DFT results

L12 CrCo3 (space group Pm-3m)
functional: GGA-PBEsol
remark: doubtful: the cells may be in different spin or electronic states, so their differences needn't come from the stated change
magnetization M: 0.07 Bohr magnetons per atom

tetragonal LaScZn2 (space group P4/mmm)
functional: r²SCAN
magnetization M: 0.13 Bohr magnetons per atom